GeS2 (germanium disulphide) (space group P4_2/nmc, tetragonal), for T = 300 K | r2SCAN+rVV10 | cubic forces at classical thermal displacements percent of harmonic: 16 | four phonon percent of heat carrying phonons scattering: 9 | tunnelling percent of conductivity: 1
K2MgSn2S6 (space group C2/m, monoclinic), for T = 300 K | r2SCAN+rVV10 | cubic forces at classical thermal displacements percent of harmonic: 19 | four phonon percent of heat carrying phonons scattering: 5 | tunnelling percent of conductivity: 9
cubic ruthenium diselenide, for T = 300 K | DFT (r2SCAN) | cubic forces at classical thermal displacements percent of harmonic: 11 | four phonon percent of heat carrying phonons scattering: 5 | tunnelling percent of conductivity: 1
LaScTeO6 (space group P-31c, trigonal), for T = 600 K | DFT (r2SCAN) | cubic forces at classical thermal displacements percent of harmonic: 20 | four phonon percent of heat carrying phonons scattering: 8 | tunnelling percent of conductivity: 14